Calculated properties

TbScO3 (Pnma) by r2SCAN+D3 -> cell volume 244.0 Å³, number of atoms in the cell 20
GaAl2N2As (I-4m2) by LDA -> cell volume (Z = 2) 165.9 Å³, volume per atom 13.82 Å³
triclinic GaO4V (P-1, No. 2) by r²SCAN -> cell volume (12 atoms) 117.0 Å³
UAsN (P4/nmm) by r²SCAN -> cell volume (Z = 2) 98.88 Å³
trigonal InNa2Pt2 (P-3m1, No. 164) by r2SCAN+rVV10 -> cell volume 106.0 Å³, number of formula units Z 1, volume per atom 21.20 Å³
trigonal CN3NbW3 (P3m1, No. 156) by AM05 -> cell volume (Z = 1) 82.53 Å³, volume per atom 10.32 Å³
rhombohedral F6LiV2 (R3, No. 146) by r2SCAN+U -> cell volume (hexagonal axes) 314.0 Å³, number of atoms in the cell 27
cubic Al3GaP4 (P-43m, No. 215) by GFN1-xTB (tight binding) -> cell volume 173.4 Å³, number of formula units Z 1
monoclinic B4O8Si (C2, No. 5) by r²SCAN -> cell volume 210.6 Å³, number of formula units Z 2, volume per atom 8.100 Å³
CuIn4P4Se (R3m) by r²SCAN -> cell volume (hexagonal axes) 739.5 Å³, number of atoms in the cell 30
orthorhombic O5PtY2 (Pnma, No. 62) by r²SCAN -> cell volume (Z = 4) 437.1 Å³, volume per atom 13.66 Å³
orthorhombic Cu3Ni3Te (Amm2, No. 38) by r²SCAN -> cell volume 395.4 Å³, number of formula units Z 4
tetragonal BBi2Ti4 (I4/mcm, No. 140) by r²SCAN -> cell volume 518.8 Å³, number of atoms in the cell 28
monoclinic Co2Cu2Ni3Ru (C2/m, No. 12) by PBEsol -> cell volume 176.4 Å³, number of atoms in the cell 16, volume per atom 11.03 Å³
orthorhombic Hf3O8Sn (Immm, No. 71) by PET-OMAD-S (machine-learned potential) -> cell volume 296.3 Å³, number of atoms in the cell 24, volume per atom 12.34 Å³
monoclinic As3Sr (C2/m, No. 12) by r2SCAN+rVV10 -> cell volume (Z = 4) 399.8 Å³
monoclinic Ba2InSn3 (Cm, No. 8) by r²SCAN -> cell volume (12 atoms) 429.1 Å³
monoclinic K10O9 (C2/m, No. 12) by PBE -> cell volume 775.6 Å³, number of formula units Z 2, volume per atom 20.41 Å³
rhombohedral N8O2Ti9 (R-3m, No. 166) by PBEsol -> cell volume (hexagonal axes) 564.3 Å³, number of formula units Z 3, volume per atom 9.900 Å³
tetragonal CrFeNbTa (P4mm, No. 99) by PBEsol -> cell volume (4 atoms) 56.12 Å³
orthorhombic C2KN2Na (Pmc21, No. 26) by MACE-MPA-0 (machine-learned potential) (remark: doubtful: it relaxed to a cell whose proportions differ from the given one's by over 8%) -> cell volume 362.1 Å³, number of formula units Z 2, volume per atom 30.18 Å³
Sn3C2Ge (C2221) by MACE-MPA-0 (machine-learned potential) -> cell volume 481.7 Å³, number of atoms in the cell 24, volume per atom 20.07 Å³
orthorhombic GeO2 (Pna21, No. 33) by ωB97X -> cell volume 190.7 Å³, number of atoms in the cell 12
ZrGa2Al3 (P-4m2) by mBEEF -> cell volume 107.1 Å³, number of formula units Z 1, volume per atom 17.86 Å³
tetragonal Hf4Pd (I4/mmm, No. 139) by PBEsol -> cell volume 199.4 Å³, number of formula units Z 2
monoclinic GaZn11Zr (C2/m, No. 12) by r²SCAN -> cell volume (26 atoms) 383.2 Å³
cubic AlCo7 (Fm-3m, No. 225) by PET-OMat-S (machine-learned potential) -> cell volume 354.2 Å³, number of formula units Z 4, volume per atom 11.07 Å³
monoclinic Fe5Mn (P2/m, No. 10) by PBEsol -> cell volume (6 atoms) 64.66 Å³
tetragonal Mn2PdTi3 (P4/mmm, No. 123) by HSE06 -> cell volume 82.61 Å³, number of formula units Z 1
tetragonal O6Pb2TiZr (P4/mmm, No. 123) by r²SCAN -> cell volume 133.4 Å³, number of atoms in the cell 10
Hg4TeSe3 (P-43m) by PET-OMAD-S (machine-learned potential) -> cell volume (8 atoms) 242.1 Å³
HgZnSSe (P3m1) by PET-MAD-S 1.6 (machine-learned potential) -> cell volume 195.1 Å³, number of formula units Z 2